Computed values

r²SCAN gives the (11-22) surface of La5Si3 (space group P63/mcm) a surface energy of 0.86 J/m2.